Crystal; Space group; Method; Result
orthorhombic ScAl₂N₃; Immm; DFT-PBEsol; "unit-cell volume 112.3 Å³; number of formula units Z 2"
cubic RuCuAl₆; Fm-3m; TM; conventional cell volume (Z = 4) 452.1 Å³
rhombohedral Ta₂CoNiSi₂; R-3m; DFT-PBEsol; cell volume (hexagonal axes, Z = 3) 270.9 Å³
orthorhombic CdInAlO₄; Imma; PET-OMat-S (machine-learned potential); "volume of the conventional unit cell 351.7 Å³; number of formula units Z 4"
CoSi; Pnma; SevenNet-l3i5 (machine-learned potential); "unit cell volume (Z = 4) 92.82 Å³; volume per atom 11.60 Å³"
monoclinic Hg₂SnS₂Br₂; P2₁/c; r2SCAN+rVV10; cell volume (Z = 4) 779.2 Å³
orthorhombic Cs₂Hg₃S₄; Ibam; r2SCAN+D3; "unit cell volume 1054 Å³; number of formula units Z 4; volume per atom 29.28 Å³"
2H-BaNiO₃; P6₃/mmc; DFT-r2SCAN; "unit cell volume 132.1 Å³; number of atoms in the cell 10"
rhombohedral Ag₃Mo₃O₉(AsO₄); R-3m; DFT-HSE06; conventional cell volume (hexagonal axes, Z = 6) 2144 Å³
tetragonal AgCu₂AsTe₄; I-42m; r2SCAN+D3(BJ); "unit-cell volume 439.4 Å³; number of atoms in the cell 16; volume per atom 27.46 Å³"
tetragonal TiMn₂Ga₅; I4/mmm; PET-OMat-S (machine-learned potential); "cell volume V (16 atoms) 234.3 Å³; volume per atom 14.64 Å³"
CsCaI3; Pm-3m; r2SCAN+rVV10; "cell volume V (5 atoms) 228.0 Å³; volume per atom 45.60 Å³"
tetragonal GaAl₄P₂As₃; I-4m2; PET-MAD-S 1.6 (machine-learned potential); "volume of the unit cell 437.6 Å³; number of formula units Z 2; volume per atom 21.88 Å³"
tetragonal BaBe₂As₂; I4/mcm; DFT-r2SCAN; volume of the conventional unit cell (Z = 4) 474.0 Å³
orthorhombic NbAsO₄; Pna2₁; DFT-r2SCAN; cell volume (24 atoms) 321.8 Å³
hexagonal TiO₂; P6₂22; DFT-PBE; "unit cell volume (9 atoms) 180.8 Å³; volume per atom 20.09 Å³"